Simulation summary

crystal & symmetry & method & result \\
\hline
Na5RhO5 & C2/m & r²SCAN & unit cell volume (22 atoms) 277.9 Å³ \\
tetragonal As2 Bi1 Cs1 Zn4 & P4/mmm & GGA-PBEsol & unit cell volume 195.2 Å³; number of formula units Z 1 \\
orthorhombic CoNi$_{2}$Ru & Cmmm & GGA-PBE & unit cell volume 94.33 Å³; number of atoms in the cell 8; volume per atom 11.79 Å³ \\
CoAl & P213 & RPBE & unit cell volume 99.58 Å³; number of formula units Z 4 \\